DFT results

DFT (r2SCAN) gives the (100) surface of Gd2OSe2 (Pnma) (ending in Se over Gd) an on-site magnetic moment μ of the outermost Gd atoms of 6.80 μ_B.
DFT (r2SCAN) predicts that the Gd₂W₄O₁₅ (0 1 1) surface (P2₁/c, No. 14) (outermost layer O, subsurface 2 O) has an on-site magnetic moment μ of the outermost Gd atoms of 6.82 μ_B.
DFT (r2SCAN) predicts that the Fe₆AlSi (1 1 2) surface (P4/mmm, No. 123) (outermost layer Fe₆AlSi, subsurface Fe₆AlSi) has an on-site magnetic moment μ of the outermost Fe atoms of 2.73 μ_B.
DFT (r2SCAN) gives the CoNb₃S₆ (0001) surface (P6₃22, No. 182) (outermost layer half a layer of Co, subsurface 3 S) an on-site magnetic moment μ of the outermost Co atoms of 1.90 μ_B.
r2SCAN+U predicts that the SrMgCoF₆ (10-10) surface (P-31c, No. 163) (outermost layer half a layer of Sr₂F₄, subsurface MgCo) has an on-site magnetic moment μ of the outermost Co atoms of 2.55 μ_B.
DFT (r2SCAN) gives the Ba₂TiIrO₆ (1 1 0) surface (Fm-3m, No. 225) (outermost layer half a layer of O, subsurface Ba₂TiIrO₂) an on-site magnetic moment μ of the outermost Ir atoms of 0.42 μ_B.
r2SCAN+U gives the (100) surface of HfVF6 (Fm-3m) (ending in half a plane of F over HfVF4, 2 F and HfVF4) an on-site magnetic moment μ of the outermost V atoms of 2.23 μ_B.